First-principles data

Crystal  Symmetry  Functional  Remark  Result
SO4  C2/c, no. 15  PET-OMat-S+D3(BJ) (machine-learned potential)  -  volume of the conventional unit cell 335.6 Å³; number of formula units Z 4
Ta2ZnAl  Amm2, no. 38  DFT-PBEsol  -  volume of the conventional unit cell 128.0 Å³; number of atoms in the cell 8
BaAgSb  P6_3/mmc, no. 194  HSEsol  -  volume of the conventional unit cell (Z = 2) 183.7 Å³
LaW2Si2C  P4/mmm, no. 123  DFT-r2SCAN  -  volume of the conventional unit cell 98.24 Å³; number of atoms in the cell 6; volume per atom 16.37 Å³
YCr2SbO6  C2/c, no. 15  PBE+U  -  volume of the conventional unit cell (Z = 4) 508.0 Å³; volume per atom 12.70 Å³
Ga3BP4  R3m, no. 160  GFN1-xTB (tight binding)  -  volume of the conventional unit cell (hexagonal axes, 24 atoms) 478.9 Å³
Ta3Ni4  I4/mmm, no. 139  EAM (force field)  doubtful: it relaxed to a cell whose proportions differ from the given one's by over 8%  volume of the conventional unit cell (Z = 2) 189.5 Å³
LiIr2CuO6  R3, no. 146  MACE-MPA-0 (machine-learned potential)  -  volume of the conventional unit cell (hexagonal axes, 30 atoms) 308.0 Å³